Simulation summary

With r2SCAN, we obtain for NdNbO4 [C2/c] a highest polar LO phonon frequency of 837 cm-1.
Calculations on Sr4Ce3PuN8 [R-3m] with r2SCAN yield an average Sr Bader charge of 1.43 e, an average Ce Bader charge of 1.98 e, an average Pu Bader charge of 2.03 e and an average N Bader charge of -1.71 e.
With r2SCAN+rVV10, we obtain for CH8BeF4LiNO [P21/c, No. 14] a ∂E$_{g}$/∂p of 203 meV/GPa, a calculated slope of E$_{g}$ versus the natural logarithm of volume of -4.06 eV, a calculated rate of change of the minimum vertical gap with the natural logarithm of volume of -4.62 eV and a bulk modulus of elasticity of 20.0 GPa.
With HSE06 + SOC, we obtain for holes in orthorhombic SrBr$_{2}$ [Pnma] a Seebeck coefficient S at T = 600 K and doping concentration 1e+18 cm⁻³ of 736 μV/K, a Seebeck coefficient S at T = 600 K and doping concentration 1e+19 cm⁻³ of 538 μV/K, a Seebeck coefficient S at T = 600 K and doping concentration 1e+20 cm⁻³ of 342 μV/K and a Seebeck coefficient S at T = 600 K and doping concentration 1e+21 cm⁻³ of 156 μV/K.
Calculations on trigonal SrCuO$_{6}$I(11$\bar{2}$0) surface [P312] (5.1 Å thick film) with r2SCAN+D4 (remark: doubtful: it includes the strain energy of another functional's geometry) yield a surface energy σ of 1.21 J m⁻².
Calculations on orthorhombic MnScAlS$_{4}$ [Imma] with r2SCAN yield a VB1–VB2 splitting in the spin channel of the VBM of 0.00 eV.
With r2SCAN, we obtain for tetragonal Hf$_{2}$MnPt [P4/mmm] an interband contribution to ε$_{2}$ at 0.5 eV of 68, an interband contribution to ε$_{2}$ at 0.75 eV of 44, an interband contribution to ε$_{2}$ at 1 eV of 32, an interband contribution to ε$_{2}$ at 1.25 eV of 24, an interband contribution to ε$_{2}$ at 1.5 eV of 16 and an interband contribution to ε$_{2}$ at 2 eV of 14.
With HSE06, we obtain for tetragonal Rb$_{2}$AlHF$_{4}$ [P4/mmm] a calculated electronic band gap of 6.57 eV.